{"formula": "α-SnO", "sg": "P4/nmm", "case": "sheet, 1 layer", "xc": "PBE+D3(BJ)", "energy of cleavage [J m-2]": 0.5}
{"formula": "PdPtTe4O10", "sg": "P-1", "case": "sheet, 1 layer", "xc": "rVV10", "energy of cleavage [J m-2]": 0.9}
{"formula": "BrClN2Zr2", "sg": "#160", "case": "nanosheet, 2 monolayers", "xc": "PBE+D3(BJ)", "energy of cleavage [J m-2]": 0.3}
{"formula": "Sb2Se2Te", "sg": "#166", "case": "nanosheet, 2 monolayers", "xc": "PBE+D3(BJ)", "energy of cleavage [J m-2]": 0.4}
{"formula": "HfSSe", "sg": "#156", "case": "nanosheet, 1L", "xc": "PBE+D3(BJ)", "energy of cleavage [J m-2]": 0.4}
{"formula": "NbSe2", "sg": "#194", "case": "nanosheet, 3 monolayers", "xc": "PBE+D3(BJ)", "energy of cleavage [J m-2]": 0.6}
{"formula": "WSSe", "sg": "P-3m1", "case": "sheet, 2 layers", "xc": "LDA", "energy of cleavage [J m-2]": 0.2}
{"formula": "3R-MoSSe", "sg": "R3m", "case": "sheet, 1 layer", "xc": "PBE+D3(BJ)", "energy of cleavage [J m-2]": 0.6}
{"formula": "CdI2-type MgI2", "sg": "P-3m1", "case": "sheet, 2 layers", "xc": "MACE-MPA-0+D3(BJ) (machine-learned potential)", "energy of cleavage [J m-2]": 0.2}
{"formula": "HfSe4Zr", "sg": "#12", "case": "nanosheet, 4 monolayers", "xc": "PBE+D3(BJ)", "energy of cleavage [J m-2]": 0.5}
{"formula": "S6ScTa", "sg": "#6", "case": "nanosheet, 1L", "xc": "LDA", "energy of cleavage [J m-2]": 0.3}
{"formula": "Sn2S3Se", "sg": "Pm", "case": "sheet, 1 layer", "xc": "PBE+D3(BJ)", "energy of cleavage [J m-2]": 0.3}
{"formula": "3R-MoS2", "case": "nanosheet, 3 monolayers", "xc": "PET-OMAD-S+D3(BJ) (machine-learned potential)", "energy of cleavage [J m-2]": 0.9}
{"formula": "BiNbS2Se2", "sg": "#6", "case": "nanosheet, 3 monolayers", "xc": "PET-OMat-S+D3(BJ) (machine-learned potential)", "energy of cleavage [J m-2]": 0.4}
{"formula": "Ga2SSe", "sg": "#186", "case": "nanosheet, 2 monolayers", "xc": "PBE+D3(BJ)", "energy of cleavage [J m-2]": 0.3}
{"formula": "3R-WS2", "sg": "R3m", "case": "sheet, 3 layers", "xc": "PET-OMat-S+D3(BJ) (machine-learned potential)", "energy of cleavage [J m-2]": 0.5}
{"formula": "Ga3InSe4", "sg": "#8", "case": "nanosheet, 1L", "xc": "PET-OMat-S+D3(BJ) (machine-learned potential)", "energy of cleavage [J m-2]": 0.3}
{"formula": "Bi2InS2SbTe4", "sg": "#6", "case": "nanosheet, 3 monolayers", "xc": "PBE+D3(BJ)", "energy of cleavage [J m-2]": 0.4}
{"formula": "Sb4Se3Te3", "sg": "Pm", "case": "sheet, 2 layers", "xc": "PET-OMAD-S+D3(BJ) (machine-learned potential)", "energy of cleavage [J m-2]": 0.9}
{"formula": "SSeSn", "sg": "#10", "case": "nanosheet, 3 monolayers", "xc": "PET-OMAD-S+D3(BJ) (machine-learned potential)", "energy of cleavage [J m-2]": 0.6}
{"formula": "SSe3Ta2", "sg": "#160", "case": "nanosheet, 2 monolayers", "xc": "PBE+D3(BJ)", "energy of cleavage [J m-2]": 0.6}
{"formula": "S4SnZr", "sg": "#10", "case": "nanosheet, 1L", "xc": "PET-MAD-S 1.6+D3(BJ) (machine-learned potential)", "energy of cleavage [J m-2]": 0.3}
{"formula": "PtS2Se2Zr", "sg": "#6", "case": "nanosheet, 4 monolayers", "xc": "PBE+D3(BJ)", "energy of cleavage [J m-2]": 0.5}
{"formula": "BiTeCl", "sg": "P63mc", "case": "sheet, 1 layer", "xc": "PBE+D3(BJ)", "energy of cleavage [J m-2]": 0.3}